Computed values

compound & symmetry & theory & result \\
\hline
ScTa$_{2}$NbC$_{4}$ (scandium tantalum niobium carbide) & P2/m & DFT (r2SCAN) & C$_{11}$ 566 GPa; C$_{12}$ 137 GPa; C$_{13}$ 157 GPa; C$_{22}$ 570 GPa; C$_{23}$ 158 GPa; C$_{33}$ 544 GPa \\
LaAgAl$_{6}$ intermetallic & P4/mmm & DFT (r2SCAN) & C$_{11}$ 113 GPa; C$_{12}$ 46.3 GPa; C$_{13}$ 63.1 GPa; C$_{33}$ 140 GPa; C$_{44}$ 48.2 GPa; C$_{66}$ 35.5 GPa \\
In$_{4}$CdSb$_{4}$S & R3m & r2SCAN+rVV10 & C$_{11}$ 80.7 GPa; C$_{12}$ 32.8 GPa; C$_{13}$ 28.1 GPa; C$_{33}$ 84.3 GPa; C$_{44}$ 17.9 GPa; C$_{14}$ -7.1 GPa \\
C13H9ClOS & P21 & r2SCAN+rVV10 & C$_{46}$ 2.0 GPa \\
C22H20F4I2N4O2 & P-1 & r2SCAN+rVV10 & C$_{11}$ 31.7 GPa; C$_{12}$ 15.1 GPa; C$_{13}$ 9.0 GPa; C$_{22}$ 16.5 GPa; C$_{23}$ 8.0 GPa; C$_{33}$ 19.6 GPa \\
RbGaS2 & C2/c & r2SCAN+rVV10 & C$_{44}$ 14.7 GPa; C$_{55}$ 14.6 GPa; C$_{66}$ 32.2 GPa; C$_{15}$ 0.0 GPa; C$_{25}$ 0.0 GPa; C$_{35}$ 0.0 GPa \\
VOF2 & P1 & r2SCAN+U & C$_{44}$ 60.3 GPa; C$_{55}$ 61.1 GPa; C$_{66}$ 57.0 GPa; C$_{14}$ -25.6 GPa; C$_{15}$ 2.3 GPa; C$_{16}$ -2.8 GPa \\
Ta$_{3}$SeI$_{7}$ & P6$_{3}$mc & r2SCAN+rVV10 & C$_{11}$ 100 GPa; C$_{12}$ 26.0 GPa; C$_{13}$ 8.3 GPa; C$_{33}$ 37.0 GPa; C$_{44}$ 8.8 GPa \\